Calculated properties

r2SCAN predicts that monoclinic BaSrPI [P21/m] has a magnetic moment of 0.00 μB per formula unit. r2SCAN gives γ-CuBr [F-43m] a magnetic moment of 0.00 μB per formula unit. r²SCAN+U+rVV10 gives orthorhombic KFeCl4 [Pnna] a magnetic moment of 0.00 μB per formula unit. r2SCAN predicts that tetragonal Sr2BeN2 [I4/mmm] has a magnetic moment of 0.00 μB per formula unit. r2SCAN predicts that monoclinic Be3Ga2B2S9 [Cc] has a magnetic moment of 0.00 μB per formula unit. r²SCAN+rVV10 predicts that MgTiTe [P3m1] has a magnetic moment of 0.21 μB per formula unit. r2SCAN gives rhombohedral V3Mn2Al2 [R-3m] a magnetic moment of 0.00 μB per formula unit. r2SCAN predicts that tetragonal KBaNiUO6 [P4/nmm] has a magnetic moment of 0.00 μB per formula unit. HSE06 predicts that monoclinic BaCuCrF6 [C2] (remark: another spin order may be lower) has a magnetic moment of 3.00 μB per formula unit. PBE predicts that monoclinic CrRe7Ge14 [Cm] (remark: another spin order may be lower) has a magnetic moment of 0.97 μB per formula unit. HSEsol gives tetragonal Tl2BaHfTe4 [I-42m] a magnetic moment of 0.00 μB per formula unit. r²SCAN+rVV10 predicts that rhombohedral Ti2PSe2 [R-3m] has a magnetic moment of 0.00 μB per formula unit. r²SCAN+rVV10 predicts that rhombohedral Li3LaCrN3 [R-3] has a magnetic moment of 0.00 μB per formula unit. r2SCAN predicts that Y3Pt [Pnma] has a magnetic moment of 0.57 μB per formula unit. r2SCAN gives rhombohedral CsRbGe2Br6 [R3] a magnetic moment of 0.00 μB per formula unit. r²SCAN+rVV10 gives Ti3TaIn2C2 [P3m1] a magnetic moment of 0.00 μB per formula unit. PBE predicts that Co6InGe6 [P6/mmm] has a magnetic moment of 0.00 μB per formula unit. rVV10 gives Cu2MnIn [Fm-3m] a magnetic moment of 3.6 μB per formula unit. r2SCAN gives cubic Zr16SiAs15 [Im-3m] a magnetic moment of 0.00 μB per formula unit. r²SCAN+U predicts that metamunirite (NaVO3) has a magnetic moment of 0.00 μB per formula unit. r2SCAN predicts that CuCrTiS4 [Cm] has a magnetic moment of 0.00 μB per formula unit. PBEsol predicts that monoclinic FeNiB2 [Cm] has a magnetic moment of 0.05 μB per formula unit. OFR2 predicts that orthorhombic NbMoIr2Co4 [Cmmm] (remark: another spin order may be lower) has a magnetic moment of 1.54 μB per formula unit. optB88-vdW predicts that hexagonal ZrMn6GaPb5 [P-6m2] (remark: not the ground state) has a magnetic moment of 17.81 μB per formula unit. HSE06+D3 predicts that trigonal K2GeTeO6 [P-31c] has a magnetic moment of 0.00 μB per formula unit. r²SCAN+rVV10 predicts that triclinic CdFeCl14 [P1] has a magnetic moment of 0.00 μB per formula unit. r²SCAN+rVV10 predicts that cubic Cs3PtH [Pm-3m] has a magnetic moment of 0.00 μB per formula unit. r²SCAN+rVV10 gives Sr2Ca3V3O13 [P1] a magnetic moment of 0.00 μB per formula unit. r2SCAN predicts that orthorhombic Mn5Fe5Si6 [Amm2] has a magnetic moment of 24.39 μB per formula unit. r2SCAN gives monoclinic Ca5GeP2 [C2] a magnetic moment of 0.00 μB per formula unit. r2SCAN gives triclinic In17RuWMo2O36 [P1] a magnetic moment of 5.00 μB per formula unit. PBEsol predicts that trigonal FeNiSbCl [P3m1] (remark: another spin order may be lower) has a magnetic moment of 2.30 μB per formula unit.